MS0 gives a neutral vacant aluminum site (VAl) in AlBeGaSe<sub>4</sub> (space group No. 82) (56-atom supercell, referenced to the pure elements) (remark: doubtful: it includes the strain energy of another functional's geometry) a ΔE<sub>f</sub> of 5.17 eV.
r2SCAN predicts that a neutral Ti vacancy in L12 TiAl3 (space group Pm-3m) (Ti-rich) has a ΔE<sub>f</sub> of 1.17 eV.
r2SCAN gives a neutral Cu vacancy in CuInSeS (space group I212121) (Cu-rich) a ΔE<sub>f</sub> of 0.44 eV.
r2SCAN gives a neutral vacant gallium site (VGa) in Ca<sub>3</sub>Ga<sub>2</sub>N<sub>4</sub> (space group No. 15) (Ga-rich growth conditions) a ΔE<sub>f</sub> of 5.11 eV.
r2SCAN gives a neutral S vacancy in Sr(SCN)2 (space group C2/c) (S-rich) a ΔE<sub>f</sub> of 1.48 eV.
LDA predicts that a neutral sulfur antisite on the platinum site (SPt) (site 2 of 3) in Pt<sub>3</sub>S<sub>4</sub>Se<sub>4</sub>Sn (space group No. 156) (48-atom supercell, referenced to the pure elements) (remark: doubtful: it includes the strain energy of another functional's geometry) has a ΔE<sub>f</sub> of 1.59 eV.
r2SCAN+rVV10 gives a neutral In vacancy in Sr3In2P4 (space group Pnnm) (In-rich) (remark: ends as P on In's site beside a vacancy of P) a ΔE<sub>f</sub> of 2.95 eV.
r2SCAN predicts that a neutral Si vacancy in Nb5Ru4Si4 (space group I4/m) (Si-rich) has a ΔE<sub>f</sub> of 3.82 eV.
r2SCAN gives a neutral C vacancy in Al4C2SeS (space group I-4) (site 2a at 0 0 0, C-rich) a ΔE<sub>f</sub> of 2.77 eV.
HSE06 predicts that a neutral vacant chlorine site (VCl) in ClLuO<sub>4</sub>W (space group No. 2) (42-atom supercell, referenced to the pure elements) (remark: doubtful: it includes the strain energy of another functional's geometry) has a ΔE<sub>f</sub> of 3.45 eV.
PET-OMat-S (machine-learned potential) gives a neutral vacant aluminum site (VAl) (14-fold site) in Ag<sub>4</sub>Al<sub>8</sub>Y (space group No. 12) (26-atom supercell, referenced to the pure elements) a ΔE<sub>f</sub> of 0.61 eV.
r2SCAN predicts that a neutral vacant carbon site (VC) in Al<sub>4</sub>C<sub>6</sub>Zr<sub>3</sub> (space group No. 166) (Wyckoff 6c, x = 0, y = 0, z = 0.19, carbon-rich) has a ΔE<sub>f</sub> of 0.02 eV.
r2SCAN predicts that a neutral vacant hydrogen site (VH) in BeFr<sub>2</sub>H<sub>4</sub> (space group No. 62) (Wyckoff 4c, x = 0.42, y = 0.25, z = 0.6, hydrogen-rich) has a ΔE<sub>f</sub> of 1.40 eV.
PET-OMat-S (machine-learned potential) predicts that a neutral Fe vacancy (next to 1 Co and 11 Ni) in Fe3CoNi8 (space group Cmmm) (24-atom cell, from the pure elements) has a ΔE<sub>f</sub> of 1.81 eV.
PET-OMat-S (machine-learned potential) gives a neutral Pd vacancy (site 3 of 3) in Pd5CuIn2 (space group Pbam) (32-atom cell, from the pure elements) a ΔE<sub>f</sub> of 1.32 eV.
r2SCAN predicts that a neutral palladium antisite on the iridium site (PdIr) in Ir<sub>2</sub>PdTi<sub>3</sub> (space group No. 123) (24-atom supercell, referenced to the pure elements) has a ΔE<sub>f</sub> of 0.81 eV.